Calculated properties

| formula | symmetry | theory | permittivity at 633 nm (ε1) | permittivity at 633 nm (ε2) |
|---|---|---|---|---|
| rhombohedral Ca2Mg3Ga | R-3m | r2SCAN | -14 | 11 |